Simulation summary

Compound  Symmetry  Theory  Volume of the unit cell (Z = 4) [Å³]  Volume per atom [Å³]
orthorhombic CoGeHf  Pnma, no. 62  r2SCAN meta-GGA  181.3  15.11